Ta-Nb-Co compound TaNbCo (space group Fmmm) by DFT-r2SCAN => phonon-limited resistivity at 300 K 50 μΩ cm
KLaRbTe4Y (space group P2/m), +1.6% biaxial strain in the (001) plane by DFT-r2SCAN (remark: without LO-TO splitting) => highest zone-center phonon 158 cm⁻¹